Q: What does r2SCAN give for rhombohedral Sc3Hg4C in R-3m?
A: The total magnetic moment is 0.00 μB/formula unit.

Q: What does r2SCAN+rVV10 give for rhombohedral CuInXeBr4 in R3c?
A: The M_tot is 0.00 μB per formula unit.

Task: estimate the LDA result for hexagonal dicobalt silicide in P-62m.
Answer: magnetic moment 1.49 μB/formula unit

Task: estimate the PBE result for tetragonal SmPdGa3 in I-4m2 (remark: other calculations of this phase find no net moment).
Answer: net magnetic moment per f.u. 5.86 Bohr magnetons

Task: estimate the r2SCAN result for hexagonal LaTa3O9 in P6_3/m.
Answer: net moment per formula unit 0.00 μB

Q: What does r2SCAN give for cubic ZrTi2N4 in Fd-3m?
A: The magnetic moment per formula unit is 0.00 μB.

Task: estimate the r2SCAN+rVV10 result for orthorhombic Pt2SBr2 in Pmmm.
Answer: net moment 0.00 μB/formula unit

Q: What does r2SCAN give for CoRhAl6 in P31m?
A: The total magnetic moment is 0.00 μB/formula unit.

Q: What does PBEsol give for Co2PtNi in C2/m (remark: another spin order may be lower)?
A: The magnetic moment per formula unit is 4.37 μB.

Task: estimate the r2SCAN+rVV10 result for Cs2GeI2Cl4 in I4/mmm.
Answer: total magnetic moment 0.00 μB/formula unit

Q: What does r2SCAN+D4 give for LiGeI3 in Cm?
A: The net magnetic moment per f.u. is 0.00 Bohr magnetons.

Task: estimate the r2SCAN result for rhombohedral Ni2Bi3 in R-3c.
Answer: net moment per formula unit 0.00 μB

Q: What does r2SCAN give for TiVGaC in P63mc?
A: The magnetic moment is 0.00 μB per formula unit.

Task: estimate the r2SCAN result for tetragonal nickel monoselenide in P4_2/mmc.
Answer: magnetic moment 0.00 μB/formula unit

Q: What does r2SCAN give for tetragonal MgHf2Ni9 in P4/mmm?
A: The magnetic moment is 1.10 μB per formula unit.

Task: estimate the LDA result for trigonal VPt3Se8 in P-3m1 (remark: another spin order may be lower).
Answer: net moment 1.60 μB/formula unit

Task: estimate the HSE06 result for tetragonal lanthanum manganese oxide in P4/mbm.
Answer: net moment 4.0 μB/formula unit

Q: What does PBE give for orthorhombic K2Ni3S4 in Fddd?
A: The magnetic moment is 0.00 μB per formula unit.

Task: estimate the r2SCAN result for ZrNiBe2 in Cmcm.
Answer: magnetic moment 0.00 μB/formula unit

Task: estimate the r2SCAN result for Sr2Mo2O5 in C2/m.
Answer: net magnetic moment 0.00 μB/formula unit

Q: What does r2SCAN give for tetragonal LaNiSb2 in P4/nmm?
A: The magnetic moment per formula unit is 0.00 μB.

Task: estimate the WC result for tetragonal TiNiCuAl in P4mm (remark: another spin order may be lower).
Answer: magnetic moment 0.52 μB per formula unit

Q: What does r2SCAN give for rhombohedral Fe5Ni2 in R-3m?
A: The total magnetic moment per formula unit is 15.59 μB.

Task: estimate the r2SCAN result for tetragonal Mn5AuSn2 in P4/mmm.
Answer: total spin moment per formula unit 0.00 μB

Task: estimate the r2SCAN result for orthorhombic TaNbMoSi6 in C222.
Answer: magnetic moment per formula unit 0.00 μB

Task: estimate the r2SCAN result for rhombohedral dimagnesium titanate in R3m.
Answer: magnetic moment per formula unit 0.00 μB

Q: What does PBEsol give for rhombohedral LuTaC2 in R-3m?
A: The net moment is 0.00 μB/formula unit.

Q: What does r2SCAN+D4 give for triclinic Pt2TeI6 in P-1?
A: The magnetic moment is 0.00 μB/formula unit.

Task: estimate the r2SCAN result for CsLiZrS3 in Cmcm.
Answer: total spin moment 0.00 μB per formula unit

Task: estimate the r2SCAN result for tetragonal CdCr2Te2 in P-4m2.
Answer: total spin moment 0.14 μB/formula unit

Task: estimate the rev-vdW-DF2 result for tetragonal CdCrO2 in P4/mmm (remark: not the ground state).
Answer: net magnetic moment 3.18 μB per formula unit

Q: What does r2SCAN+rVV10 give for SnSiO2F4 in Cmme?
A: The magnetic moment per formula unit is 0.00 μB.